Calculated properties

crystal; functional; valence band discontinuity ΔEv (positive if higher in SnO) [eV]; conduction band discontinuity ΔEc (positive if higher in SnO) [eV]
tetragonal SnO(001)/cubic KBr(100); r2SCAN+rVV10 with HSE06 band edges; 2.38; -2.89